## Nb8Ni3Pt [I4mm]
HISS results
volume of the conventional unit cell (24 atoms): 378.4 Å³

## B2 CdY [Pm-3m]
PBEsol results
volume of the conventional unit cell (Z = 1): 50.19 Å³

## Sn [P6/mmm]
revPBE results
volume of the conventional unit cell: 28.83 Å³
number of atoms in the cell: 1

## NiMo₂ [Fm3̄m]
PBEsol results
volume of the conventional unit cell: 183.9 Å³
number of formula units Z: 4

## Ca2IrNi3P4 [P-4m2]
PBEsol results
volume of the conventional unit cell (10 atoms): 144.2 Å³
volume per atom: 14.42 Å³

## SrAgBi [P6₃mc]
HSE06 results
volume of the conventional unit cell: 182.1 Å³
number of formula units Z: 2
volume per atom: 30.34 Å³

## Al₂AsSb [C222]
PET-OMat-S (machine-learned potential) results
volume of the conventional unit cell: 640.3 Å³
number of formula units Z: 6

## SrNi2Sn2 [C2/m]
r2SCAN results
volume of the conventional unit cell (Z = 2): 215.0 Å³

## orthorhombic perovskite TbScO₃
vdW-DF3-opt2 results
volume of the conventional unit cell (Z = 4): 245.4 Å³

## PbSnSeTe [P4/mmm]
PET-MAD-S 1.6 (machine-learned potential) results
volume of the conventional unit cell (Z = 1): 125.7 Å³

## CoRuP₂ [P2₁/m]
PBEsol results
volume of the conventional unit cell (8 atoms): 98.38 Å³

## BaBi₅ [Immm]
r²SCAN+rVV10 results
volume of the conventional unit cell (12 atoms): 411.7 Å³

## KSbO₃ [R3̄]
PET-MAD-S 1.6 (machine-learned potential) results
volume of the conventional unit cell (hexagonal axes): 463.6 Å³
number of formula units Z: 6
volume per atom: 15.45 Å³

## NbRhPtZn [F222]
SevenNet-0 (machine-learned potential) results
volume of the conventional unit cell: 247.0 Å³
number of formula units Z: 4

## YInSe₂ [R3̄m]
r2SCAN results
volume of the conventional unit cell (hexagonal axes, Z = 3): 343.3 Å³

## LiYPtSn [F4̄3m]
MS2 results
volume of the conventional unit cell: 296.1 Å³
number of formula units Z: 4

## Ir₄Pt₂Al₃Co₃ [I4/mmm]
PET-OMat-S (machine-learned potential) results
volume of the conventional unit cell (24 atoms): 324.7 Å³

## Sc3GaN4 [I4/mmm]
r2SCAN results
volume of the conventional unit cell (16 atoms): 176.8 Å³
volume per atom: 11.05 Å³

## fcc Cs
HSE06+D3 results
volume of the conventional unit cell (4 atoms): 436.9 Å³

## Ca₂Ir₂Cu [C2/c]
r2SCAN results
volume of the conventional unit cell: 400.2 Å³
number of formula units Z: 4
volume per atom: 20.01 Å³

## SrB₂S₄ [Cc]
LDA results
volume of the conventional unit cell (Z = 12): 1691 Å³

## MnMoN2 [R3m]
r2SCAN results
volume of the conventional unit cell (hexagonal axes): 120.1 Å³
number of atoms in the cell: 12

## hP12-WB₂ [P6₃/mmc]
PBEsol results
volume of the conventional unit cell (Z = 4): 108.7 Å³

## CdTl₄Sb₄Se [R3m]
PBEsol results
volume of the conventional unit cell (hexagonal axes): 1053 Å³
number of formula units Z: 3